K3U3GeS8 (R-3m) by r²SCAN+rVV10 => distance to the convex hull 57 meV/atom, cohesive energy 4.85 eV/atom, electronic DOS g(E$_F$) 0.24 per eV per atom, γ$_{band}$ 8.5 mJ/(mol K²), ρ 4.69 g/cc, formation energy E$_f$ calculated with spin–orbit coupling (SOC) -1.553 eV/atom
CoPdRhS4 (Imma) by DFT-r2SCAN => distance to the convex hull 45 meV/atom, cohesive energy 4.23 eV/atom, electronic DOS g(E$_F$) 0.50 per eV per atom, γ$_{band}$ 8.19 mJ/(mol K²), ρ 5.72 g/cc
monoclinic CaAgAl$_4$ (C2/m) by DFT-r2SCAN => distance to the convex hull 101 meV/atom, cohesive energy 3.37 eV/atom, electronic DOS g(E$_F$) 0.37 per eV per atom, γ$_{band}$ 5.22 mJ/(mol K²), ρ 3.53 g/cc
CaIr4Ge2 (P42/mnm) by DFT-r2SCAN => distance to the convex hull 43 meV/atom, cohesive energy 5.96 eV/atom, electronic DOS g(E$_F$) 0.36 per eV per atom, γ$_{band}$ 6.02 mJ/(mol K²), ρ 13.7 g/cc, formation energy E$_f$ calculated with spin–orbit coupling (SOC) -0.471 eV/atom
orthorhombic Sr$_2$Rh$_2$CuGe$_3$ (Amm2) by DFT-r2SCAN => distance to the convex hull 27 meV/atom, cohesive energy 4.43 eV/atom, electronic DOS g(E$_F$) 0.50 per eV per atom, γ$_{band}$ 9.44 mJ/(mol K²), ρ 6.86 g/cc
Y2P (Pnma) by DFT-r2SCAN => distance to the convex hull 94 meV/atom, cohesive energy 5.04 eV/atom, electronic DOS g(E$_F$) 0.57 per eV per atom, γ$_{band}$ 4.02 mJ/(mol K²), ρ 4.69 g/cc
orthorhombic Ba$_2$ScBi$_2$ (Ibam) by r²SCAN+rVV10 => distance to the convex hull 38 meV/atom, cohesive energy 3.76 eV/atom, electronic DOS g(E$_F$) 0.26 per eV per atom, γ$_{band}$ 3.00 mJ/(mol K²), ρ 6.14 g/cc, formation energy E$_f$ calculated with spin–orbit coupling (SOC) -0.989 eV/atom
orthorhombic Sc$_5$CoIn$_2$ (Pbam) by DFT-r2SCAN => distance to the convex hull 69 meV/atom, cohesive energy 4.07 eV/atom, electronic DOS g(E$_F$) 0.62 per eV per atom, γ$_{band}$ 11.60 mJ/(mol K²), ρ 4.96 g/cc
orthorhombic IrGaAl (Pnma) by DFT-r2SCAN => distance to the convex hull 38 meV/atom, cohesive energy 5.19 eV/atom, electronic DOS g(E$_F$) 0.16 per eV per atom, γ$_{band}$ 1.14 mJ/(mol K²), ρ 10.79 g/cc, formation energy E$_f$ calculated with spin–orbit coupling (SOC) -0.651 eV/atom
orthorhombic Sr$_3$Ag$_4$Zn$_4$ (Immm) by DFT-r2SCAN => distance to the convex hull 40 meV/atom, cohesive energy 2.30 eV/atom, electronic DOS g(E$_F$) 0.52 per eV per atom, γ$_{band}$ 13.5 mJ/(mol K²), ρ 5.97 g/cc
orthorhombic LaZn (Pmma) by DFT-r2SCAN => distance to the convex hull 0.0 meV/atom, cohesive energy 3.03 eV/atom, electronic DOS g(E$_F$) 0.99 per eV per atom, γ$_{band}$ 4.68 mJ/(mol K²), ρ 6.52 g/cc
monoclinic NiRuAs (P2$_1$/m) by DFT-r2SCAN => distance to the convex hull 64 meV/atom, cohesive energy 4.78 eV/atom, electronic DOS g(E$_F$) 0.53 per eV per atom, γ$_{band}$ 3.72 mJ/(mol K²), ρ 10.07 g/cc
orthorhombic V$_{12}$RhGe$_3$ (Pmmm) by DFT-r2SCAN => distance to the convex hull 5 meV/atom, cohesive energy 4.95 eV/atom, electronic DOS g(E$_F$) 0.99 per eV per atom, γ$_{band}$ 37.4 mJ/(mol K²), ρ 7.29 g/cc
orthorhombic TbCrB$_4$ (Pbam) by DFT-r2SCAN => distance to the convex hull 0.0 meV/atom, electronic DOS g(E$_F$) 0.04 per eV per atom, γ$_{band}$ 0.60 mJ/(mol K²), ρ 7.11 g/cc, M$_{tot}$ (excl. 4f) 0.00 μB per formula unit
BaMg2Ag2 (I4/mmm) by DFT-r2SCAN => distance to the convex hull 14 meV/atom, cohesive energy 2.45 eV/atom, electronic DOS g(E$_F$) 0.50 per eV per atom, γ$_{band}$ 5.95 mJ/(mol K²), ρ 5.02 g/cc
tetragonal AuSn$_3$Se$_2$ (I4/mmm) by r²SCAN+rVV10 => distance to the convex hull 44 meV/atom, cohesive energy 3.59 eV/atom, electronic DOS g(E$_F$) 0.27 per eV per atom, γ$_{band}$ 3.90 mJ/(mol K²), ρ 7.97 g/cc, formation energy E$_f$ calculated with spin–orbit coupling (SOC) -0.313 eV/atom
tetragonal Ti$_2$Ni$_2$Al (P4$_2$/mnm) by DFT-r2SCAN => distance to the convex hull 0.0 meV/atom, cohesive energy 4.98 eV/atom, electronic DOS g(E$_F$) 0.62 per eV per atom, γ$_{band}$ 7.30 mJ/(mol K²), ρ 5.79 g/cc
monoclinic Ag$_4$AuIn (C2/m) by DFT-r2SCAN => distance to the convex hull 23 meV/atom, cohesive energy 2.96 eV/atom, electronic DOS g(E$_F$) 0.28 per eV per atom, γ$_{band}$ 3.90 mJ/(mol K²), ρ 11.44 g/cc, formation energy E$_f$ calculated with spin–orbit coupling (SOC) -0.077 eV/atom
Ba2HfIrO6 (R-3m) by DFT-r2SCAN => distance to the convex hull 69 meV/atom, cohesive energy 6.15 eV/atom, electronic DOS g(E$_F$) 0.34 per eV per atom, γ$_{band}$ 8.1 mJ/(mol K²), ρ 8.51 g/cc, formation energy E$_f$ calculated with spin–orbit coupling (SOC) -2.704 eV/atom
orthorhombic LaMg$_2$Rh (Cmcm) by DFT-r2SCAN => distance to the convex hull 0.0 meV/atom, cohesive energy 3.68 eV/atom, electronic DOS g(E$_F$) 0.64 per eV per atom, γ$_{band}$ 6.00 mJ/(mol K²), ρ 5.21 g/cc
Sc2NiGa3 (Cm) by DFT-r2SCAN => distance to the convex hull 42 meV/atom, cohesive energy 4.21 eV/atom, electronic DOS g(E$_F$) 0.47 per eV per atom, γ$_{band}$ 6.72 mJ/(mol K²), ρ 5.94 g/cc
orthorhombic LaGd$_2$Mg$_3$Ir$_3$ (Amm2) by DFT-r2SCAN => distance to the convex hull 7 meV/atom, cohesive energy 4.93 eV/atom, electronic DOS g(E$_F$) 0.46 per eV per atom, γ$_{band}$ 9.81 mJ/(mol K²), ρ 9.56 g/cc, formation energy E$_f$ calculated with spin–orbit coupling (SOC) -0.632 eV/atom
hexagonal Tb$_2$Mn$_{12}$P$_7$ (P$\bar{6}$) by DFT-r2SCAN => distance to the convex hull 0.0 meV/atom, electronic DOS g(E$_F$) 0.53 per eV per atom, γ$_{band}$ 26.0 mJ/(mol K²), ρ 6.67 g/cc, M$_{tot}$ (excl. 4f) 0.00 μB per formula unit
hexagonal LiZnGe (P$\bar{6}$m2) by DFT-r2SCAN => distance to the convex hull 0.0 meV/atom, cohesive energy 2.58 eV/atom, electronic DOS g(E$_F$) 0.16 per eV per atom, γ$_{band}$ 1.11 mJ/(mol K²), ρ 4.99 g/cc
MgNi5Sb (P4/mmm) by DFT-r2SCAN => distance to the convex hull 163 meV/atom, cohesive energy 3.96 eV/atom, electronic DOS g(E$_F$) 0.62 per eV per atom, γ$_{band}$ 10.29 mJ/(mol K²), ρ 7.82 g/cc, formation energy E$_f$ calculated with spin–orbit coupling (SOC) -0.024 eV/atom
tetragonal Mn$_4$Fe$_2$Sb$_3$ (P$\bar{4}$m2) by DFT-r2SCAN => distance to the convex hull 59 meV/atom, cohesive energy 3.42 eV/atom, electronic DOS g(E$_F$) 0.27 per eV per atom, γ$_{band}$ 5.76 mJ/(mol K²), ρ 7.20 g/cc, formation energy E$_f$ calculated with spin–orbit coupling (SOC) -0.099 eV/atom
cubic SrMgCu$_4$ (F$\bar{4}$3m) by DFT-r2SCAN => distance to the convex hull 89 meV/atom, cohesive energy 3.19 eV/atom, electronic DOS g(E$_F$) 0.68 per eV per atom, γ$_{band}$ 9.60 mJ/(mol K²), ρ 6.13 g/cc
SrZnAl3 (I4mm) by DFT-r2SCAN => distance to the convex hull 0.0 meV/atom, cohesive energy 3.13 eV/atom, electronic DOS g(E$_F$) 0.24 per eV per atom, γ$_{band}$ 2.90 mJ/(mol K²), ρ 3.70 g/cc
monoclinic BaLaCr$_2$O$_8$ (C2) by r²SCAN+U => distance to the convex hull 116 meV/atom, electronic DOS g(E$_F$) 0.52 per eV per atom, γ$_{band}$ 14.6 mJ/(mol K²), ρ 3.83 g/cc
monoclinic CaBiIn$_2$Te$_4$ (P2/m) by r²SCAN+rVV10 => distance to the convex hull 90 meV/atom, cohesive energy 3.18 eV/atom, electronic DOS g(E$_F$) 0.33 per eV per atom, γ$_{band}$ 6.16 mJ/(mol K²), ρ 6.43 g/cc, formation energy E$_f$ calculated with spin–orbit coupling (SOC) -0.652 eV/atom
orthorhombic Ca$_2$Zn$_3$Al (Fmmm) by DFT-r2SCAN => distance to the convex hull 42 meV/atom, cohesive energy 2.32 eV/atom, electronic DOS g(E$_F$) 0.57 per eV per atom, γ$_{band}$ 8.04 mJ/(mol K²), ρ 3.86 g/cc
hexagonal Zn$_3$Ga$_2$Al (P6$_3$/mmc) by DFT-r2SCAN => distance to the convex hull 95 meV/atom, cohesive energy 2.19 eV/atom, electronic DOS g(E$_F$) 0.33 per eV per atom, γ$_{band}$ 4.62 mJ/(mol K²), ρ 6.37 g/cc